First-principles data

formula  space group  method  result
triclinic C14H11ClO2  P-1, no. 2  r²SCAN+rVV10  hole mass (along b) 7.9 m_e
rhombohedral Cu3(PO4)2  R3, no. 146  DFT-r2SCAN  hole mass (in the ab plane) 3.4 m_e; hole mass (along c) 4.4 m_e
PbSnCl6  R-3  r²SCAN+rVV10  hole mass (in the ab plane) 2.4 m_e; hole mass (along c) 4.2 m_e
orthorhombic CsNa2As  Pmmn, no. 59  r²SCAN+rVV10  hole mass (along a) 0.49 m_e; hole mass (along b) 2.5 m_e; hole mass (along c) 8.8 m_e
monoclinic AgFeMo2O8  C2/c, no. 15  r²SCAN+U  hole mass (at 2° from the normal to the ab plane) 15 m_e; hole mass (at 2° from a) 29 m_e
Ag2ZnSeBr2  Cmc21  r²SCAN+rVV10  hole mass (along a) 0.67 m_e; hole mass (along c) 1.9 m_e; hole mass (along b) 4.6 m_e
orthorhombic Cs2CeS3  Cmcm, no. 63  r²SCAN+rVV10  hole mass (along c) 1.0 m_e; hole mass (along b) 2.0 m_e; hole mass (along a) 15 m_e
tetragonal SrMg14NiO16  P4/mmm, no. 123  r²SCAN+U  hole mass (along c) 0.26 m_e
trigonal AlThSbO6  P312, no. 149  DFT-r2SCAN  hole mass (in the ab plane) 2.6 m_e; hole mass (along c) 2.6 m_e
KIn2Br3  I4/mmm  r²SCAN+rVV10  hole mass (in the ab plane) 0.29 m_e; hole mass (along c) 24 m_e
hausmannite (Mn3O4)  -  r²SCAN+U  hole mass (in the ab plane) 6.8 m_e; hole mass (along c) 1.6 m_e
monoclinic Na2Cd2OsO6  C2/m, no. 12  DFT-r2SCAN  hole mass (along b) 0.70 m_e; hole mass (along a) 0.71 m_e; hole mass (normal to the ab plane) 22 m_e
triclinic C16H13BF2O3  P-1, no. 2  r²SCAN+rVV10  hole mass (at 23° from the normal to the bc plane) 3.1 m_e; hole mass (at 17° from [101]) 8.8 m_e
hocartite (Ag2FeSnS4)  -  DFT-r2SCAN  hole mass (in the ab plane) 2.4 m_e; hole mass (along c) 15 m_e
rhombohedral ZnTiSb(PO4)3  R3c, no. 161  DFT-r2SCAN  hole mass (in the ab plane) 3.0 m_e; hole mass (along c) 5.2 m_e
rhombohedral SnS2  R-3m, no. 166  r²SCAN+rVV10  hole mass (in the ab plane) 1.5 m_e; hole mass (along c) 0.56 m_e
monoclinic NaMgMnCl6  C2/c, no. 15  r²SCAN+U  hole mass (at 2° from a) 5.0 m_e; hole mass (along b) 17 m_e; hole mass (at 2° from the normal to the ab plane) 40 m_e
PtAu(SO4)2  C2/m  DFT-r2SCAN  hole mass (at 17° from the normal to the ab plane) 2.0 m_e; hole mass (along b) 2.4 m_e; hole mass (at 17° from a) 6.4 m_e
monoclinic C9H6F3NOS  P21, no. 4  r²SCAN+rVV10  hole mass (along b) 1.6 m_e; hole mass (along a) 3.7 m_e
Li7Co3Mn2O12  C2/m  r²SCAN+U  hole mass (along a) 3.8 m_e; hole mass (along b) 3.8 m_e; hole mass (normal to the ab plane) 12 m_e
monoclinic MgAlO(PO4)  P21/c, no. 14  DFT-r2SCAN  hole mass (at 11° from c) 3.3 m_e; hole mass (at 11° from the normal to the bc plane) 7.9 m_e; hole mass (along b) 23 m_e
Ba3CaP2Br2  Cm  r²SCAN+rVV10  hole mass (along c) 4.7 m_e; hole mass (along b) 4.8 m_e; hole mass (normal to the bc plane) 27 m_e
trigonal NaLaMgH6  P3, no. 143  DFT-r2SCAN  hole mass (in the ab plane) 3.4 m_e; hole mass (along c) 0.38 m_e
orthorhombic KAlSb4  Pnma, no. 62  r²SCAN+rVV10  hole mass (along a) 0.16 m_e; hole mass (along b) 0.59 m_e; hole mass (along c) 1.0 m_e